Formula & Space group & System & Functional & Remark & Result & lab value \\
\hline
sodium lanthanum oxide (NaLaO$_2$) & I4$_1$/amd & - & r²SCAN & - & mean atomic volume 16.4 Å3/atom & - \\
Ga4 La1 Ni6 & P$\bar{6}$m2 & - & r²SCAN & - & average partial charge on lanthanum by Bader partitioning 1.49 e; average partial charge on nickel by Bader partitioning -0.29 e; average partial charge on gallium by Bader partitioning 0.06 e & - \\
F2 K2 O5 P2 & C2/c & - & r²SCAN & - & static relative permittivity 4.5 & - \\
orthorhombic-I HfO2 & Pbca & at 600 K & r²SCAN & - & median free path of the heat carriers 25 nm; v$_{median}$ of heat-carrying phonons 3.0 km/s; median relaxation time τ of the heat carriers 8.2 ps & - \\
In1 Ir2 Sn1 Sr1 & P4/nmm & - & r²SCAN & - & average Bader volume of Sr 18.5 Å3; average Bader volume of Ir 26.6 Å3; average Bader volume of In 19.5 Å3; average Bader volume of Sn 19.7 Å3 & - \\
Ca5 Ga6 O14 & Cmc2$_1$ & electrons as charge carriers & HSE06 + SOC & - & Seebeck coefficient S at T = 900 K and doping concentration 1e+18 cm⁻³ -518 μV K⁻¹; Seebeck coefficient S at T = 900 K and doping concentration 1e+19 cm⁻³ -322 μV K⁻¹; Seebeck coefficient S at T = 900 K and doping concentration 1e+20 cm⁻³ -143 μV K⁻¹ & - \\
Fe1 I6 Np1 & P$\bar{3}$1m & - & r²SCAN+U+rVV10 & - & net magnetic moment μ 0.38 Bohr magnetons per atom & - \\
Ca8 Ga1 Ir2 & C2/m & - & r²SCAN & elastically unstable & second-order elastic constant C$_{44}$ 12.0 GPa; second-order elastic constant C$_{55}$ 17.6 GPa; second-order elastic constant C$_{66}$ -1.0 GPa; second-order elastic constant C$_{15}$ -3.7 GPa; second-order elastic constant C$_{25}$ -1.6 GPa; second-order elastic constant C$_{35}$ 0.1 GPa & - \\
Zn4BeS5 & I-4m2 & electrons & HSE06 + SOC & - & Seebeck coefficient S at T = 300 K and doping concentration 1e+18 cm⁻³ -309 μV K⁻¹; Seebeck coefficient S at T = 300 K and doping concentration 1e+19 cm⁻³ -132 μV K⁻¹; Seebeck coefficient S at T = 300 K and doping concentration 1e+20 cm⁻³ -38 μV K⁻¹ & - \\
Ga1 Li1 S1 Se1 & I2$_1$2$_1$2$_1$ & - & SevenNet-l3i5+D3(BJ) (machine-learned potential) & - & ΔE$_f$ -1.02 eV/atom & - \\
cubic KCl(100) with a body-centered cubic Na(100) overlayer & - & - & r²SCAN+rVV10 with HSE06 band edges & this method failed a lab check: a barrier's change between two metals on one substrate & φ$_{Bn}$ 0.983 eV; φ$_{Bp}$ 5.61 eV & - \\
O1 S2 Ti6 & C2/m & - & r²SCAN & - & DOS(E$_F$) 0.44 per eV per atom & - \\
C8H5FeNO2S & P21/m & - & r²SCAN+rVV10 & - & hole effective mass along the c axis 5.2 mₑ & - \\
Mg14CoVO16 & Pmmm & - & r²SCAN+U & - & one-dimensional rms displacement of Mg atoms at 298 K 0.064 angstrom; one-dimensional rms displacement of Co atoms at 298 K 0.060 angstrom; one-dimensional rms displacement of V atoms at 298 K 0.053 angstrom; one-dimensional rms displacement of O atoms at 298 K 0.063 angstrom & - \\
In2 La1 Y1 Zn2 & P$\bar{3}$m1 & - & r²SCAN & - & ΔE$_f$ -0.57 eV/atom & - \\
Ba1 F6 K1 Zn1 & P312 & - & r²SCAN & - & magnetic polarization J 0.073 T; spin polarization P at the Fermi energy -100 % & - \\
chromium disilicide (CrSi$_2$) & Fddd & - & r²SCAN & - & electron mass parallel to the c-axis 0.37 mₑ; electron m* (∥ a) 0.45 mₑ; effective mass of electrons along the crystallographic b axis 1.8 mₑ & CrSi2 (C40, P6222): electron mass = 20.2 m_e (density-of-states), electron mass = 7 m_e (density-of-states, approximate) \\
Pt3 Rh2 Sn1 & Fddd & - & r²SCAN & - & electronic density of states N(E$_F$) with SO coupling 1.02 per eV per atom & - \\
Hf1 La2 Se5 & Pnma & - & r²SCAN & - & ν of the strongest IR band 168 cm⁻¹; integrated molar absorption coefficient of the strongest IR band 471 km/mol; sum of IR intensities 2443 km/mol; highest infrared-active longitudinal optical mode frequency 222 cm⁻¹ & - \\
C$_9$H$_8$N$_4$ & P2$_1$ & - & r²SCAN+rVV10 & - & energy above the convex hull 244 meV/atom; cohesive energy 5.06 eV/atom; ρ$_{calc}$ 1.45 g/cc & - \\
Co3 Mo1 Ru6 & P3m1 & +1% (10$\bar{1}$0) biaxial strain & r²SCAN & - & calculated VBM–CBM gap 0.00 eV & - \\
Cd1 Mg2 O4 Zn1 & P4mm & -1.5% (001) biaxial strain & MACE-MPA-0+D3(BJ) (machine-learned potential) & - & mean atomic volume 10.7 Å3/atom & - \\
S3 Ta1 Tl1 & Pnma & N at the S position, Wyckoff 4c, x = 0.48, y = 0.25, z = 0.1, in the chemical potential limit that most favors the defect & r²SCAN with HSE06 band edges & further charges may be stable & formation energy for E$_F$ in the middle of the band gap 1.71 eV & - \\
Co2 Sb2 Ta1 & P$\bar{3}$m1 & - & PET-OMat-S (machine-learned potential) & - & K$_0$ 28 GPa & - \\
Al4 Au1 La2 Pd3 & P$\bar{4}$m2 & - & r²SCAN & - & shortest Pd–Al distance 2.51 angstrom; shortest Au–Al distance 2.57 angstrom; shortest La–Pd distance 3.37 angstrom & - \\
potassium lutetium diphosphate (KLuP$_2$O$_7$) & P2$_1$/c & - & r²SCAN & without LO-TO splitting & top zone-centre optical mode 1224 cm⁻¹ & - \\
Y$_2$O$_3$ glass & - & Y vacancy, site-averaged, E$_F$ at VBM, referenced to hcp Y & r²SCAN & the same calculation in HSE06 failed its lab check; a learned potential made the glass & E$_{form}$ for charge state -1 11.82 eV; E$_{form}$ for charge state -2 12.79 eV; E$_{form}$ for charge state -3 13.72 eV & - \\
Br2 Cl4 Ir1 Tl2 & C2/m & - & HSE & - & maximum magnitude of the atomic-sphere moment μ(Ir) 0.58 Bohr magnetons & - \\
B2 Sc2 Zn1 & Cmmm & - & r²SCAN & - & abs(C$_Q$) for Zn 4.11 MHz; highest Zn NQR frequency 1.23 MHz; principal component of the electric field gradient at the boron site 0.81 ×10²¹ V/m²; η$_Q$(B) 0.86; abs(C$_Q$) for B 0.795 MHz; highest B NQR frequency 0.443 MHz & - \\
Co1 Cu8 Ir1 Ni2 & I4/mmm & - & r²SCAN & - & ΔE$_f$ 0.06 eV/atom & - \\
α-VO(SO4) & P4/n & at 300 K & r²SCAN+U+rVV10 & - & median free path of the heat carriers 35 nm; v$_{median}$ of heat-carrying phonons 3.4 km/s; median relaxation time τ of the heat carriers 8.6 ps & - \\
In2 O6 Sn1 Zn1 & R3 & - & r²SCAN & - & ν of the strongest IR band 441 cm⁻¹; integrated molar absorption coefficient of the strongest IR band 2435 km/mol; sum of IR intensities 6690 km/mol; highest infrared-active longitudinal optical mode frequency 651 cm⁻¹ & - \\